DFT results

| formula | space group | system | method | result |
|---|---|---|---|---|
| BaPdGe2 | R-3m | - | r²SCAN+SOC | average DOS within approximately ±0.2 eV of the Fermi level 0.342 states/eV per atom; Fermi velocity averaged over the Fermi surface 5.772 10⁵ m/s |
| RhTaP | P-62m, hexagonal | - | HSE06 | average DOS within approximately ±0.2 eV of the Fermi level 0.368 states/eV per atom |
| Pt2Re | Cmcm, orthorhombic | - | optB86b-vdW | average DOS within approximately ±0.2 eV of the Fermi level 0.695 states/eV per atom |
| PdAuIn2 | P-3m1 | -3% biaxial strain in the (0001) plane | HSE12 | average DOS within approximately ±0.2 eV of the Fermi level 0.403 states/eV per atom; Fermi velocity averaged over the Fermi surface 9.959 10⁵ m/s; energy difference ΔE with respect to the unstrained lattice 4.328 meV atom⁻¹; average in-plane stress (tensile positive) -0.856 GPa |